Computed values

Crystal & Space group & Case & Method & Remark & Result \\
\hline
α-trimagnesium dibismuthide & - & Mg interstitial, in the growth that favours it most & r²SCAN+rVV10 with HSE06 band edges & further charges may be stable & formation energy with Fermi level at valence band top (charge +2) 0.40 eV; formation energy with Fermi level at valence band top (charge +1) 0.63 eV; formation energy with Fermi level at valence band top (charge 0) 0.87 eV \\
ordered MgSe$_{0.8}$S$_{0.2}$ & Immm & N-for-Se substitution, site 4j at 0.5 0 0.3, in the growth that favours it most & r²SCAN with HSE06 band edges & further charges may be stable & formation energy with Fermi level at valence band top (charge +1) 3.11 eV; formation energy with Fermi level at valence band top (charge 0) 2.38 eV; formation energy with Fermi level at valence band top (charge -1) 2.56 eV \\